Compound	Symmetry	Method	Result
ZrVW4	No. 216	PBEsol	unit cell volume (24 atoms) 412.5 Å³
ordered Sc0.75Al0.25N	No. 139	PBEsol	unit cell volume 169.3 Å³; number of atoms in the cell 16
La2Ti3O9	I4/mcm	r2SCAN	unit cell volume (56 atoms) 703.9 Å³
CoCr2SnO6	No. 146	MACE-MPA-0 (machine-learned potential)	unit cell volume (hexagonal axes, Z = 3) 330.6 Å³
α-Sn2P2O7	No. 14	PET-OMat-S (machine-learned potential)	unit cell volume 358.5 Å³; number of atoms in the cell 22
InGa3BNP4	No. 8	r2SCAN	unit cell volume 347.8 Å³; number of atoms in the cell 20
LaCo2B2	No. 139	PBE	unit cell volume (10 atoms) 133.4 Å³
alpha-quartz SiO2	-	SevenNet-l3i5+D3(BJ) (machine-learned potential)	unit cell volume (Z = 3) 113.5 Å³; volume per atom 12.61 Å³
TiO(SO4)	No. 9	r2SCAN+D4	unit cell volume 331.0 Å³; number of atoms in the cell 28
MgHfNb2N4	P2/m	r2SCAN	unit cell volume (8 atoms) 86.00 Å³
1T-HfSe2	P-3m1	LDA	unit cell volume 69.78 Å³; number of formula units Z 1
LaCu4Ga	No. 216	r2SCAN	unit cell volume 378.2 Å³; number of formula units Z 4